First-principles data

Within r²SCAN, Li3Sc2P3 (R-3m, rhombohedral) is found to have a unit cell volume (hexagonal axes) of 374.4 Å³ and a number of atoms in the cell of 24.

Within r²SCAN, TiTa2ZnC2 (P63/mmc, hexagonal) is found to have a unit cell volume (12 atoms) of 155.6 Å³ and a volume per atom of 12.97 Å³.

Within PBEsol, LuAsO4 (I41/amd) is found to have a unit cell volume (24 atoms) of 304.0 Å³ and a volume per atom of 12.67 Å³.

Within r²SCAN-L, Al5AsSe4 (Immm) is found to have a unit cell volume (Z = 2) of 392.1 Å³ and a volume per atom of 19.61 Å³.

Within PBEsol, Ti2Al3N (P63/mmc, hexagonal) is found to have a unit cell volume (Z = 2) of 170.5 Å³.

Within r²SCAN+rVV10, BaAg2S2 (P-3m1, trigonal) is found to have a unit cell volume of 118.2 Å³ and a number of atoms in the cell of 5.

Within r²SCAN, zinc-blende copper(I) chloride is found to have a unit cell volume of 153.5 Å³, a number of formula units Z of 4 and a volume per atom of 19.19 Å³.

Y6AsBi3Sb2 (C2, monoclinic) was studied in PBEsol, where its unit cell volume (24 atoms) equals 684.8 Å³.

SrBi2O6 (P-31m, trigonal) was studied in r²SCAN, where its unit cell volume (9 atoms) equals 144.5 Å³.

Within r²SCAN, Ba2CuAuO4 (P4/mmm, tetragonal) is found to have a unit cell volume (8 atoms) of 134.9 Å³.

SrAl2Ge2O8 (P-3, trigonal) was studied in r²SCAN, where its unit cell volume (13 atoms) equals 190.4 Å³.

AlV2O5 (C2/c, monoclinic) was studied in r²SCAN+U, where its unit cell volume equals 366.7 Å³ and its number of atoms in the cell equals 32.

Within r²SCAN+rVV10, Mg3CdO4 (Cmmm) is found to have a unit cell volume of 164.3 Å³ and a number of atoms in the cell of 16.

Zn6STe5 (P-4m2) was studied in r²SCAN, where its unit cell volume (Z = 1) equals 322.6 Å³ and its volume per atom equals 26.89 Å³.

Within r²SCAN+rVV10, 3R-copper aluminum oxide is found to have a unit cell volume (hexagonal axes, Z = 3) of 117.8 Å³ and a volume per atom of 9.820 Å³.

Within PBE, CsZn4P3 (P4/mmm, tetragonal) is found to have a unit cell volume (8 atoms) of 176.2 Å³.

Within r²SCAN, VAu4 (C2/m, monoclinic) is found to have a unit cell volume (Z = 2) of 170.1 Å³.

In3Ga5Sb5As3 (Pmm2, orthorhombic) was studied in vdW-DF2, where its unit cell volume equals 525.8 Å³ and its number of formula units Z equals 1.

nickel orthotellurate (R3, rhombohedral) was studied in r²SCAN0, where its unit cell volume (hexagonal axes) equals 306.3 Å³ and its number of atoms in the cell equals 30.

Sc5SiS5 (C2/m) was studied in r²SCAN, where its unit cell volume (Z = 2) equals 436.5 Å³ and its volume per atom equals 19.84 Å³.

Within PBEsol, CdZnTe2 (P3m1) is found to have a unit cell volume (4 atoms) of 124.3 Å³.

Within r²SCAN+U, TlVCl3 (Pnma, orthorhombic) is found to have a unit cell volume (20 atoms) of 510.2 Å³ and a volume per atom of 25.51 Å³.

NbAl (Cmmm, orthorhombic) was studied in PBE, where its unit cell volume equals 67.29 Å³ and its number of atoms in the cell equals 4.

lead(IV) sulfide (Pa-3, cubic) was studied in PET-OMAD-S (machine-learned potential), where its unit cell volume equals 321.9 Å³ and its number of formula units Z equals 4.